{"compound": "MgI₂ (magnesium iodide)", "space_group": "No. 227", "method": "r2SCAN+rVV10", "total magnetic moment per atom [μB/atom]": 0.00}
{"compound": "Sr2LuIn3O8", "space_group": "Pmn21", "method": "r2SCAN", "total magnetic moment per atom [μB/atom]": 0.00}
{"compound": "intermetallic Zr₆FeAl₂", "space_group": "No. 189", "method": "PBE", "total magnetic moment per atom [μB/atom]": 0.00}
{"compound": "gamma-vanadium dihydride", "method": "PBE", "total magnetic moment per atom [μB/atom]": 0.00}
{"compound": "sodium gold antimonide (Na₂AuSb)", "space_group": "No. 194", "method": "r2SCAN+rVV10", "total magnetic moment per atom [μB/atom]": 0.00}
{"compound": "Ca1 Ge2 S2", "space_group": "No. 164", "method": "r2SCAN", "total magnetic moment per atom [μB/atom]": 0.00}
{"compound": "SnS₂ (tin(IV) sulfide)", "space_group": "No. 194", "method": "r2SCAN+rVV10", "total magnetic moment per atom [μB/atom]": 0.00}
{"compound": "Cu1 I3 Te1 Zn2", "space_group": "No. 25", "method": "HSE06+D3", "total magnetic moment per atom [μB/atom]": 0.00}
{"compound": "Ga1 Ge2 Rb1 S6", "space_group": "No. 1", "method": "r2SCAN+rVV10", "total magnetic moment per atom [μB/atom]": 0.00}
{"compound": "TlAuSe", "space_group": "P4/nmm", "method": "r2SCAN+rVV10", "total magnetic moment per atom [μB/atom]": 0.00}
{"compound": "Ca2FeN2", "space_group": "Ibam", "method": "r2SCAN", "total magnetic moment per atom [μB/atom]": 0.00}
{"compound": "C4 Cu1 N3", "space_group": "No. 46", "method": "r2SCAN", "total magnetic moment per atom [μB/atom]": 0.00}
{"compound": "magnesium nickel iron oxide (MgNiFeO₄)", "space_group": "No. 74", "method": "r2SCAN+U", "total magnetic moment per atom [μB/atom]": 0.29}
{"compound": "Sc3ZnO", "space_group": "Pm-3m", "method": "r2SCAN", "total magnetic moment per atom [μB/atom]": 0.00}
{"compound": "SrLaGaO₄ (strontium lanthanum gallate)", "space_group": "No. 107", "method": "r2SCAN", "total magnetic moment per atom [μB/atom]": 0.00}
{"compound": "gadolinium gallium tungsten oxide (GdGaWO₆)", "space_group": "No. 150", "method": "r2SCAN+U", "remark": "the magnetic order is undecided", "total magnetic moment per atom [μB/atom]": 0.78}
{"compound": "strontium silver bismuth oxide (SrAgBi₂O₆)", "space_group": "No. 65", "method": "PBEsol", "total magnetic moment per atom [μB/atom]": 0.00}
{"compound": "Ca1 Ge1 H1 Ni1", "space_group": "No. 129", "method": "PBE", "total magnetic moment per atom [μB/atom]": 0.00}
{"compound": "magnesium beryllium chloride (MgBe₂Cl₆)", "space_group": "No. 2", "method": "r2SCAN+rVV10", "total magnetic moment per atom [μB/atom]": 0.00}
{"compound": "zirconium rhodium germanide (ZrRhGe)", "space_group": "No. 62", "method": "r2SCAN", "total magnetic moment per atom [μB/atom]": 0.00}
{"compound": "Li4SrP2", "space_group": "R-3m", "method": "r2SCAN", "total magnetic moment per atom [μB/atom]": 0.00}
{"compound": "SbONCl8", "space_group": "C2", "method": "r2SCAN+D4", "total magnetic moment per atom [μB/atom]": 0.00}
{"compound": "VSbO₄ (vanadium antimonate)", "space_group": "No. 109", "method": "r2SCAN", "total magnetic moment per atom [μB/atom]": 0.33}
{"compound": "intermetallic Sr₂Au₃Cd₁₄", "space_group": "No. 166", "method": "r2SCAN", "total magnetic moment per atom [μB/atom]": 0.00}